Crystal	Symmetry	Method	Remark	Result
Ag2BaGeSe2S2	C2	r²SCAN and r²SCAN+rVV10	-	clamped-ion dielectric permittivity ε(∞) 6.55; ionic dielectric constant 5.88; refraction index 2.56; birefringence Δn 0.219; optical reflectivity at photon energies below Eg 0.192; electronic polarisability 30.8 Å³ per formula unit
Si2CN4	Aea2	DFT-r2SCAN	-	clamped-ion dielectric permittivity ε(∞) 3.34; min. optical phonon freq. 99 1/cm; wavenumber of the highest vibrational mode at the Brillouin zone center with TO–LO splitting 2478 1/cm; reciprocal effective permittivity for polarons (1/ε∞ − 1/ε0) 0.140
H5As3O10	P-1	r²SCAN and r²SCAN+rVV10	has imaginary modes	clamped-ion dielectric permittivity ε(∞) 2.92; refraction index 1.71; birefringence Δn 0.083; optical reflectivity at photon energies below Eg 0.068; electronic polarisability 16.6 Å³ per formula unit; largest ωLO among the polar modes 3529 1/cm
BeMgSe2	Cm	DFT-r2SCAN	-	clamped-ion dielectric permittivity ε(∞) 4.94; ionic dielectric constant 2.72; refraction index 2.22; birefringence Δn 0.012; optical reflectivity at photon energies below Eg 0.144; electronic polarisability 11.6 Å³ per formula unit
Sr3As4	Fdd2	r²SCAN and r²SCAN+rVV10	-	clamped-ion dielectric permittivity ε(∞) 9.70; ionic dielectric constant 5.89; refraction index 3.11; birefringence Δn 0.517; optical reflectivity at photon energies below Eg 0.264; electronic polarisability 35.1 Å³ per formula unit
Ba4AsPO	Cmcm	DFT-HSE06	-	clamped-ion dielectric permittivity ε(∞) 7.11; refraction index 2.67; birefringence Δn 0.081; optical reflectivity at photon energies below Eg 0.206; electronic polarisability 35.8 Å³ per formula unit
CrPSe3S	C2/m	DFT-HSE06	-	clamped-ion dielectric permittivity ε(∞) 7.56; refraction index 2.75; birefringence Δn 0.716; optical reflectivity at photon energies below Eg 0.218; electronic polarisability 22.1 Å³ per formula unit
Cs2NaCoC6N6	P21/c	DFT-r2SCAN	-	clamped-ion dielectric permittivity ε(∞) 2.47; ionic dielectric constant 3.06; refraction index 1.57; birefringence Δn 0.008; optical reflectivity at photon energies below Eg 0.050; electronic polarisability 24.3 Å³ per formula unit
wurtsalt ZrZnN2	-	DFT-HSE06	-	clamped-ion dielectric permittivity ε(∞) 7.20; refraction index 2.68; birefringence Δn 0.275; optical reflectivity at photon energies below Eg 0.209; electronic polarisability 7.90 Å³ per formula unit
Ti2Cu2La2Ba2O11	P4/mmm	r²SCAN and HSE06	-	clamped-ion dielectric permittivity ε(∞) 5.00; refraction index 2.24; birefringence Δn 0.120; optical reflectivity at photon energies below Eg 0.146; electronic polarisability 33.4 Å³ per formula unit; largest ωLO among the polar modes 760 1/cm
α-SnPbF4	P4/nmm	DFT-HSE06	-	clamped-ion dielectric permittivity ε(∞) 3.55; refraction index 1.88; birefringence Δn 0.081; optical reflectivity at photon energies below Eg 0.094; electronic polarisability 10.3 Å³ per formula unit
Mg2GeSiN4	Pmn21	DFT-r2SCAN	-	clamped-ion dielectric permittivity ε(∞) 4.40; ionic dielectric constant 4.06; refraction index 2.10; birefringence Δn 0.101; optical reflectivity at photon energies below Eg 0.126; electronic polarisability 11.3 Å³ per formula unit